DFT results

Y11Fe12C18 (I4/mmm) by r²SCAN -> unit-cell volume 1002 Å³, number of formula units Z 2
RbVN2 (I-42d) by PBE -> unit cell volume (Z = 4) 281.0 Å³, volume per atom 17.56 Å³
HfCu4Al (F-43m) by HISS+SOC -> volume of the conventional unit cell (Z = 4) 332.6 Å³, volume per atom 13.86 Å³
SmAuBi2 intermetallic (No. 129) by PBEsol -> unit cell volume 208.5 Å³, number of atoms in the cell 8
Al3GaSb2Bi2 (No. 42) by MACE-MPA-0 (machine-learned potential) -> unit cell volume 1006 Å³, number of formula units Z 4
ruthenium cobalt nickel silicide RuCo2NiSi8 (No. 47) by PBEsol -> conventional cell volume 157.8 Å³, number of formula units Z 1
Y3Cu3SiGe2 (No. 189) by r²SCAN+D3(BJ) -> conventional cell volume 162.1 Å³, number of atoms in the cell 9
NiAu2Zn intermetallic (No. 99) by PBEsol -> unit-cell volume (4 atoms) 57.40 Å³